DFT results

Al4CaMg8 (I4/mmm); DFT-r2SCAN (remark: metallic, and in good metals electrons carry most of the heat); B/G ratio: 1.69; longitudinal speed of sound: 6.53 km s⁻¹; transverse acoustic velocity: 3.76 km s⁻¹; mean sound speed: 4.17 km s⁻¹; θD: 447 K; minimum lattice thermal conductivity κ_min: 1.0 W/(m K)